Computed values

formula	space group	system	theory	result
AgAuIn2O4	P-6m2, #187	hole carriers	HSE06+SOC	Seebeck coefficient at 300 K (doping 1e+18 per cm³) 677 μV/K; Seebeck coefficient at 300 K (doping 1e+19 per cm³) 478 μV/K; Seebeck coefficient at 300 K (doping 1e+20 per cm³) 282 μV/K; Seebeck coefficient at 300 K (doping 1e+21 per cm³) 103 μV/K
Al2Mg5Sn	I4/mcm, #140	-	r2SCAN	mean Bader basin volume (Mg) 8.7 Å³; mean Bader basin volume (Al) 39.4 Å³; mean Bader basin volume (Sn) 53.8 Å³
Sr3NiZn3	C2/m	-	r2SCAN	mean Bader charge (Sr) 1.24 e; mean Bader charge (Ni) -0.94 e; mean Bader charge (Zn) -0.93 e
Ca6IrZn	Amm2, #38	-	r2SCAN	net spin moment (with spin-orbit coupling) 0.22 μB per formula unit